CuNiV4O12 (space group C2), (100) surface, ending in 4 O over 2 V and O, from the bulk band edges by r2SCAN+U -> VBM depth below vacuum 8.33 eV
Mg3Se2Te (space group No. 9), (010) face by r2SCAN+rVV10 -> VBM depth below vacuum 6.35 eV
AgAl2CuSe4 (space group No. 121), (103) face, a half-occupied layer of Ag termination above Se, from the bulk band edges by DFT-r2SCAN -> VBM depth below vacuum 5.16 eV
ordered Hf0.75Ti0.25O2 (space group No. 121), (101) face, O termination above Hf, from the bulk band edges by DFT-HSE06 -> VBM depth below vacuum 7.05 eV
Tl3SbS4 (space group P-1), (1-10) surface, ending in Tl over Tl and S, from the bulk band edges by r2SCAN+rVV10 -> VBM depth below vacuum 5.09 eV
AlInS2Se (space group No. 36), atomically thin sheet, 2-layer by SCAN+rVV10 -> VBM depth below vacuum 6.89 eV
zinc-blende PoZn, (110) face by r2SCAN+rVV10 -> VBM depth below vacuum 4.88 eV
Cr3GaHfSe8 (space group No. 160), (01-12) face, 2 Se termination above CrSe2, from the bulk band edges by DFT-r2SCAN -> VBM depth below vacuum 5.73 eV
HfSe3 (space group No. 63), (010) face, 2 Se termination above Hf, from the bulk band edges by r2SCAN+rVV10 -> VBM depth below vacuum 5.46 eV
AgS4Sn2Y (space group No. 10), (100) face, a half-occupied layer of AgSn termination above 2 S, from the bulk band edges by DFT-HSE06 -> VBM depth below vacuum 4.10 eV
AgF4OV (space group No. 14), (100) face, F termination above AgO, from the bulk band edges by DFT-HSE06 -> VBM depth below vacuum 7.99 eV
P8Ra (space group No. 2), (100) face by DFT-r2SCAN -> VBM depth below vacuum 4.64 eV
AlN (space group No. 136), (110) face, 5.6 Å thick by DFT-HSE06 -> VBM depth below vacuum 6.72 eV; vs expt.: AlN (P63mc): surface ionisation energy 9.5 eV (air-exposed epitaxial film, unchanged after sputter and anneal, synchrotron ARUPS)
Ba3Sr3As2P4 (space group P-62m), (11-20) surface, ending in Sr over 2 Sr, from the bulk band edges by DFT-HSE06 (remark: The ionisation energy lies outside the usual range, so it may be wrong) -> VBM depth below vacuum 2.10 eV
Ba2MgO6Se (space group No. 225), (100) face, MgSeO4 termination above O, from the bulk band edges by DFT-HSE06 -> VBM depth below vacuum 7.44 eV
MgZn2F6 (space group P-31m), (10-10) surface, 13.3 Å film by DFT-PBEsol -> VBM depth below vacuum 7.77 eV